Calculated properties

With MACE-MPA-0 (machine-learned potential), we obtain for Sr2CoTeO6 [I4/m, No. 87] a unit cell volume (Z = 2) of 263.5 Å³.
Calculations on aragonite calcium carbonate with r2SCAN+rVV10 yield a unit cell volume of 220.4 Å³ and a number of formula units Z of 4.
Calculations on VNbC2 [P-6m2, No. 187] with HSE yield a unit cell volume (Z = 1) of 46.81 Å³.
With r²SCAN, we obtain for Zr8Zn3CdO2 [P1, No. 1] a unit cell volume of 252.4 Å³ and a number of formula units Z of 1.
Calculations on chalcopyrite AgAlS2 [I-42d] with r²SCAN yield a unit cell volume of 339.0 Å³ and a number of formula units Z of 4.
Calculations on CoCu2Ti [P4mm, No. 99] with GGA-PBEsol yield a unit cell volume of 48.42 Å³ and a number of atoms in the cell of 4.
Calculations on HfZrSi2O8 [I-4m2] with GGA-PBE yield a unit cell volume of 268.2 Å³ and a number of formula units Z of 2.
With GGA-PBEsol, we obtain for Sn3SiGe4 [P-43m] a unit cell volume of 212.4 Å³ and a number of formula units Z of 1.
Calculations on KSc3Zr2N6 [P-3m1, No. 164] with r²SCAN yield a unit cell volume of 153.4 Å³ and a number of formula units Z of 1.
Calculations on C10H8FNO2S [P-1, No. 2] with r2SCAN+D3(BJ) yield a unit cell volume (46 atoms) of 467.8 Å³ and a volume per atom of 10.17 Å³.
With HSE, we obtain for Ca2HfTiO6 [P4/mcc] a unit cell volume (20 atoms) of 240.0 Å³ and a volume per atom of 12.00 Å³.
Calculations on Ti6Ni2N [C2/m, No. 12] with r²SCAN yield a unit cell volume of 252.2 Å³ and a number of atoms in the cell of 18.